Simulation summary

When tetragonal Mn<sub>2</sub>In (I4/mmm, tetragonal) is calculated with r2SCAN meta-GGA, the net magnetic moment is 0.0 μB per atom.

We ran r2SCAN meta-GGA on Li2MnVSe4 (P2/m) and found that its formation energy is -1.1 eV per atom.

When orthorhombic Al<sub>5</sub>As<sub>2</sub>PSe<sub>3</sub> (Pmm2, orthorhombic) (at 600 kelvin) is calculated with r2SCAN meta-GGA, the median free path (heat carriers) is 44 nm, the median speed (heat carriers) is 2.5 km/s and the median lifetime (heat carriers) is 18 ps.

When monoclinic Pt<sub>4</sub>Ag<sub>3</sub> (Cm, monoclinic) is calculated with r2SCAN meta-GGA, the states at the Fermi level per eV per atom of its element (Pt 5d) is 1.12 and the states at the Fermi level per eV per atom of its element (Ag 4d) is 0.094.

We ran r2SCAN+rVV10 on C12H12AgN3O5 (P-1) and found that its bulk over shear modulus is 2.53, its longitudinal sound speed is 3.58 km/s, its transverse sound speed is 1.82 km/s, its mean sound speed is 2.04 km/s, its Debye temperature is 290 K and its minimum lattice thermal conductivity is 0.91 W/(m K).

When tetragonal Sr<sub>2</sub>SbF (I-42d, tetragonal) is calculated with r2SCAN meta-GGA, the volume is 29 Å³ per atom.

We ran r2SCAN meta-GGA on Mg2AlSi2 (P4/mbm) and found that its plasma frequency is 5.96 eV, its rms Fermi velocity is 9.13 ×10⁵ m/s, its resistivity times mean free path is 13.5 ×10⁻¹⁶ Ω m², its lowest plasma frequency is 5.60 eV, its highest plasma frequency is 6.63 eV and its resistivity times mean free path along best axis is 10.9 ×10⁻¹⁶ Ω m².

We ran r2SCAN meta-GGA on ScMnGe (P4/nmm) and found that its calculated band gap is 0.0 eV.

When orthorhombic AgPdO<sub>3</sub> (Cmmm, orthorhombic) is calculated with r2SCAN meta-GGA, the calculated band gap is 0.0 eV.

We ran r2SCAN meta-GGA on Sr2ZnSi2O7 (P-421m) and found that its highest phonon frequency is 1072 cm-1, its highest longitudinal phonon frequency at gamma is 1072 cm-1, its mean phonon frequency is 415 cm-1, its Debye temperature of the mean phonon frequency is 797 K, its widest phonon gap is 162 cm-1 and its zero point energy is 77.3 meV/atom.

We ran the study of adsorption in HSE06+D4 (starting from r2SCAN's structures) on orthorhombic Ti<sub>2</sub>BO(010) surface (Cmcm, orthorhombic) and found that its adsorption energy of H by HSE06+D4 is -0.01 eV.

We ran r2SCAN+rVV10 on monoclinic C<sub>22</sub>H<sub>34</sub>Cu<sub>2</sub>I<sub>2</sub>O<sub>4</sub>S<sub>4</sub> (C2/m, monoclinic) and found that its distance to the next valence band is 0.13 eV.

We ran r2SCAN meta-GGA on rhombohedral Tm<sub>2</sub>Zn<sub>17</sub> (R-3m, rhombohedral) and found that its permittivity at 633 nm (ε1) is -1.2 and its permittivity at 633 nm (ε2) is 28.

When AuIr3La8Te4 (R-3m, no. 166) is calculated with r2SCAN+rVV10, the plasma frequency is 2.63 eV, the rms Fermi velocity is 3.19 ×10⁵ m/s, the resistivity times mean free path is 26.2 ×10⁻¹⁶ Ω m², the lowest plasma frequency is 2.59 eV, the highest plasma frequency is 2.65 eV and the resistivity times mean free path along best axis is 24.7 ×10⁻¹⁶ Ω m².

When rhombohedral silver(I) nitrate (AgNO<sub>3</sub>) (R-3c, rhombohedral) is calculated with r2SCAN meta-GGA, the lowest optical phonon at the zone centre (negative if imaginary) is -44.07 cm⁻¹.

When monoclinic Zr<sub>3</sub>TiP<sub>2</sub>Se<sub>4</sub> (Pm, monoclinic) is calculated with r2SCAN+D3(BJ), the mean distance from Ti to its 6 nearest neighbours is 2.560 Å and the mean distance from Zr to its 6 nearest neighbours is 2.650 Å.

When tetragonal LaYGa<sub>4</sub> (I-4m2, tetragonal) is calculated with r2SCAN meta-GGA, the electrons per atom (filled shells, La 5d) is 2.1, the band centre from the Fermi level (filled shells, La 5d) is -1.90 eV, the electrons per atom (filled shells, La 4f) is 0.1, the band centre from the Fermi level (filled shells, La 4f) is -1.46 eV, the electrons per atom (filled shells, Y 4d) is 1.9 and the band centre from the Fermi level (filled shells, Y 4d) is -1.74 eV.

We ran r2SCAN+U on PuMnRbCl6 (P-31c, no. 163) and found that its sizes of spin moments (with spin-orbit coupling, Mn) is 4.51 μB and its sizes of spin moments (with spin-orbit coupling, Pu) is 4.56 μB.

When Na(110) deposited on AlN(10−10) is calculated with r2SCAN+rVV10 with HSE06 band edges, the electron barrier is 2.26 eV.

We ran r2SCAN meta-GGA on KLiS (P4/nmm) and found that its isochoric specific heat at 298 K is 0.866 J/(g K).

When La3Ru2Sn7 (Cmmm) is calculated with r2SCAN meta-GGA, the mean Bader charge (La) is 1.46 e, the mean Bader charge (Ru) is -1.01 e and the mean Bader charge (Sn) is -0.34 e.

We ran r2SCAN meta-GGA on zinc-blende MgSe (F-43m) and found that its relative energy of the rock-salt form is 6 meV per atom.

We ran r2SCAN+SOC on n-type conduction in monoclinic NH<sub>4</sub>BAsO<sub>4</sub>F (Cc, monoclinic) and found that its Seebeck coefficient at 600 K (doping 1e+18 per cm³) is -530 μV/K, its Seebeck coefficient at 600 K (doping 1e+19 per cm³) is -333 μV/K, its Seebeck coefficient at 600 K (doping 1e+20 per cm³) is -152 μV/K and its Seebeck coefficient at 600 K (doping 1e+21 per cm³) is -40 μV/K.

When rhombohedral LaMg<sub>3</sub>Sb<sub>3</sub> (R-3, rhombohedral) is calculated with r2SCAN+rVV10, the electron density of states mass is 3.0 m_e, the effective density of conduction states at 300 K is 1.3e+20 per cm³, the distance to the next conduction band is 0.17 eV, the hole mass is 0.37 m_e, the hole density of states mass is 0.48 m_e and the effective density of valence states at 300 K is 8.3e+18 per cm³.